With DFT-r2SCAN, we obtain for BaSb2O4 [#12] a crystal density of 4.87 g cm⁻³, a ΔE vs. competing phases of -7 meV per atom and an atomisation energy per atom of 4.60 eV per atom.

Calculations on Fe3CoGa [Cm] with DFT-r2SCAN yield an avg. Bader vol. (Fe) of 11.6 Å3, an avg. Bader vol. (Co) of 12.1 Å3 and an avg. Bader vol. (Ga) of 12.9 Å3.

With DFT-r2SCAN, we obtain for GaCuTa4 [#97] (remark: metallic, and in good metals electrons carry most of the heat) an electronic thermal conductivity LσT at 300 K (Wiedemann–Franz) of 12 W/mK, a Pugh ratio (K/G) of 1.82, a longitudinal speed of sound of 5.00 km/s, a transverse elastic wave velocity vt of 2.82 km/s, a Debye velocity of 3.13 km/s, a Debye characteristic temperature of 368 K and a minimum lattice thermal conductivity of 0.92 W/mK.

With DFT-HSE06, we obtain for CeHoZn2As2O2 [P4mm] (remark: 4f levels left out) a computed bandgap energy of 1.58 eV.

With DFT-r2SCAN, we obtain for Ir4Ca3Ge4 [#217] a reflectance at a wavelength of 450 nm of 34 %, a reflectance at a wavelength of 550 nm of 37 %, a reflectance at a wavelength of 633 nm of 38 % and a reflectance at a wavelength of 650 nm of 39 %.

Calculations on Al2InScN4 [#166] (at 5 GPa) with DD-RSH-CAM yield a computed lowest direct band-gap energy E_dir of 4.081 eV.

With DFT-r2SCAN, we obtain for Zn2GeSe4 [I-4] an electron Fröhlich coupling constant of 0.381, an e⁻ polaron binding energy of 10 meV, a polaronic electron mass of 0.18 m_e, a Fröhlich coupling constant α for holes of 0.727, a polaron binding energy Ep (holes) of 20 meV and a hole-polaron mass m_pol of 0.61 m_e.

With DFT-r2SCAN, we obtain for Nd4O4Se3 [#38] a largest component of the Pockels tensor of 8.37 pm/V, a largest EO figure of merit n³r of 264 pm/V and a largest n³r divided by the dielectric constant along the field of 22.8 pm/V.

Calculations on Ba2PdTiO6 [Fm-3m] with DFT-r2SCAN yield a formation energy per atom of -2.50 eV per atom.

With optB88-vdW, we obtain for Cu4TaMg [#216] a density of states N(E) averaged over approximately EF ± 0.2 eV of 0.720 states/eV per atom.

With DFT-r2SCAN, we obtain for AlPd2Ti2Sb [#122] an electron DOS mass mde of 1.4 m_e, a conduction band effective density of states Nc at 300 K of 4.2e+19 per cm³, an energy separation to the next conduction band of 0.00 eV, a hole effective mass mh* of 2.0 m_e, a hole DOS effective mass of 8.2 m_e and a NV (300 K) of 5.9e+20 per cm³.

Calculations on Bi3Ba2 [#71] with r2SCAN+rVV10 yield a Ba 5d partial density of states at the Fermi level per eV per Ba atom of 0.22, a Bi 6s partial density of states at the Fermi level per eV per Bi atom of 0.039 and a Bi 6p partial density of states at the Fermi level per eV per Bi atom of 0.54.

Calculations on URbBr5 [#15] with DFT-HSE06 yield a highest U on-site moment magnitude within atom-centered spheres of 1.94 μB.

Calculations on Au2Ba3Sb2 [#12] with r2SCAN+rVV10 yield an electric field gradient Vzz at Sb of 35.3 ×10²¹ V/m², a quadrupole asymmetry parameter for antimony of 0.56, a magnitude of the Sb quadrupole coupling constant of 463 MHz and a highest nuclear quadrupole resonance frequency of antimony of 132 MHz.

Calculations on MoSn2O6 [#136] with r2SCAN+U shifted to the HSE06 gap yield a computed absorption onset relative to the band gap of 0.10 eV, a photon energy at which the direct absorption coefficient reaches 10 μm⁻¹ of 3.94 eV, an absorption coefficient at 589 nm from direct transitions of 0.96 per μm and an ideal solar cell efficiency for a 0.5 μm thick absorber with direct absorption only of 11.1 %.

Calculations on InNa3Cl6 [#163] with r2SCAN+rVV10 yield a shear modulus G of 9 GPa and an E-modulus of 24 GPa.

Calculations on Pt6PaLi [#123] with DFT-r2SCAN yield a density of states at the Fermi energy including spin-orbit interaction of 0.73 per eV per atom.

With DFT-r2SCAN, we obtain for AlCuRhNi [#216] a real part ε1 of the complex permittivity for 633 nm light of -3.9 and an imaginary part of the dielectric function at 633 nm of 19.

Calculations on the N_O defect in perovskite calcium metastannate (site 8d at 0.2 0.55 0.7) with DFT-HSE06 yield a (3+/2+) thermodynamic transition level above the valence band edge of 0.89 eV, a (3+/2+) thermodynamic transition level below the conduction band edge of 3.30 eV, a (2+/0) thermodynamic transition level above the valence band edge of 1.64 eV, a (2+/0) thermodynamic transition level below the conduction band edge of 2.55 eV, a (0/−) thermodynamic transition level above the valence band edge of 2.57 eV and a (0/−) thermodynamic transition level below the conduction band edge of 1.62 eV.

With DFT-r2SCAN, we obtain for CsLiSeO4 [P31c] an electric field gradient Vzz at Cs of -1.96 ×10²¹ V/m², a quadrupole asymmetry parameter for cesium of 0.00, a magnitude of the Cs quadrupole coupling constant of 0.162 MHz, a highest nuclear quadrupole resonance frequency of cesium of 0.035 MHz, an electric field gradient Vzz at Li of 0.044 ×10²¹ V/m² and a quadrupole asymmetry parameter for lithium of 0.00.

With DFT-r2SCAN, we obtain for Al11PdY [#12] a volume of 16.9 Å^3/atom.

With DFT-HSE06, we obtain for NbUCaO6 [#163] a computed smallest direct gap of 3.36 eV.

Calculations on PtCoGe [#11] with DFT-r2SCAN yield an electronic density of states at the Fermi level N(EF) of 0.46 per eV per atom.

Calculations on PuKRb2Br6 [#14] with r2SCAN+rVV10 yield a magnetisation μ0M of 0.16 T.